Computed values

At the r2SCAN+rVV10 level, RbMn2SbTe (I4mm) shows a unit cell volume (Z = 2) of 296.5 Å³.
At the DFT-r2SCAN level, YAuSi (P6$_{3}$/mmc) shows a unit cell volume of 124.1 Å³, a number of atoms in the cell of 6 and a volume per atom of 20.69 Å³.